Computed values

With MACE-MPA-0 (machine-learned potential), we obtain for delafossite AgInO2 (space group No. 166) a unit cell volume (hexagonal axes) of 186.9 Å³, a number of formula units Z of 3 and a volume per atom of 15.57 Å³.